First-principles data

According to r²SCAN+rVV10, hexagonal Ba₂PdCuSb₂ (space group P-6m2) has a reflectivity for light of wavelength 450 nm of 28 %, a reflectivity for light of wavelength 550 nm of 39 %, a reflectivity for light of wavelength 633 nm of 39 % and a reflectivity for light of wavelength 650 nm of 39 %.
At the r2SCAN meta-GGA level, orthorhombic Pt₂NbGe (space group Pmma) shows a reflectivity for light of wavelength 450 nm of 53 %, a reflectivity for light of wavelength 550 nm of 55 %, a reflectivity for light of wavelength 633 nm of 61 % and a reflectivity for light of wavelength 650 nm of 61 %.
At the r2SCAN meta-GGA level, orthorhombic Ba₃Pd₂In₃ (space group Cmcm) shows a reflectivity for light of wavelength 450 nm of 46 %, a reflectivity for light of wavelength 550 nm of 49 %, a reflectivity for light of wavelength 633 nm of 52 % and a reflectivity for light of wavelength 650 nm of 55 %.
At the r2SCAN meta-GGA level, Mg2CuGe2 (space group C2/m) shows a reflectivity for light of wavelength 450 nm of 60 %, a reflectivity for light of wavelength 550 nm of 52 %, a reflectivity for light of wavelength 633 nm of 49 % and a reflectivity for light of wavelength 650 nm of 49 %.
At the r²SCAN+rVV10 level, Sr2Sn3Bi3 (space group P-62m) shows a reflectivity for light of wavelength 450 nm of 60 %, a reflectivity for light of wavelength 550 nm of 59 %, a reflectivity for light of wavelength 633 nm of 54 % and a reflectivity for light of wavelength 650 nm of 53 %.
At the r2SCAN meta-GGA level, orthorhombic MnAu₄ (space group Immm) shows a reflectivity for light of wavelength 450 nm of 51 %, a reflectivity for light of wavelength 550 nm of 50 %, a reflectivity for light of wavelength 633 nm of 54 % and a reflectivity for light of wavelength 650 nm of 56 %.
According to r2SCAN meta-GGA, tetragonal Ta₂MoAu (space group P4/mmm) has a reflectivity for light of wavelength 450 nm of 51 %, a reflectivity for light of wavelength 550 nm of 53 %, a reflectivity for light of wavelength 633 nm of 50 % and a reflectivity for light of wavelength 650 nm of 50 %.
According to r2SCAN meta-GGA, tetragonal Ti₂MoSn (space group P4/mmm) has a reflectivity for light of wavelength 450 nm of 57 %, a reflectivity for light of wavelength 550 nm of 55 %, a reflectivity for light of wavelength 633 nm of 57 % and a reflectivity for light of wavelength 650 nm of 57 %.
According to r2SCAN meta-GGA, monoclinic CuAuAl (space group C2/m) has a reflectivity for light of wavelength 450 nm of 54 %, a reflectivity for light of wavelength 550 nm of 67 %, a reflectivity for light of wavelength 633 nm of 75 % and a reflectivity for light of wavelength 650 nm of 76 %.
At the r2SCAN meta-GGA level, orthorhombic SrPdZn₂In (space group Imm2) shows a reflectivity for light of wavelength 450 nm of 65 %, a reflectivity for light of wavelength 550 nm of 77 %, a reflectivity for light of wavelength 633 nm of 80 % and a reflectivity for light of wavelength 650 nm of 79 %.
At the r2SCAN meta-GGA level, tetragonal Y₂PdPt₄Ga₃ (space group P-4m2) shows a reflectivity for light of wavelength 450 nm of 46 %, a reflectivity for light of wavelength 550 nm of 52 %, a reflectivity for light of wavelength 633 nm of 56 % and a reflectivity for light of wavelength 650 nm of 57 %.
According to r2SCAN meta-GGA, WCr2B4 (space group Immm) has a reflectivity for light of wavelength 450 nm of 48 %, a reflectivity for light of wavelength 550 nm of 56 %, a reflectivity for light of wavelength 633 nm of 59 % and a reflectivity for light of wavelength 650 nm of 60 %.
According to r2SCAN meta-GGA, monoclinic RhAuSb₄ (space group P2₁/c) has a reflectivity for light of wavelength 450 nm of 58 %, a reflectivity for light of wavelength 550 nm of 61 %, a reflectivity for light of wavelength 633 nm of 62 % and a reflectivity for light of wavelength 650 nm of 62 %.
At the r2SCAN meta-GGA level, hexagonal ErAgGe (space group P-62m) shows a reflectivity for light of wavelength 450 nm of 46 %, a reflectivity for light of wavelength 550 nm of 46 %, a reflectivity for light of wavelength 633 nm of 48 % and a reflectivity for light of wavelength 650 nm of 48 %.
According to r2SCAN meta-GGA, orthorhombic FePd₄Ag (space group Pmmm) has a reflectivity for light of wavelength 450 nm of 62 %, a reflectivity for light of wavelength 550 nm of 65 %, a reflectivity for light of wavelength 633 nm of 69 % and a reflectivity for light of wavelength 650 nm of 69 %.
According to r2SCAN meta-GGA, trigonal FeRh₃Ga₂ (space group P-3m1) has a reflectivity for light of wavelength 450 nm of 54 %, a reflectivity for light of wavelength 550 nm of 52 %, a reflectivity for light of wavelength 633 nm of 49 % and a reflectivity for light of wavelength 650 nm of 48 %.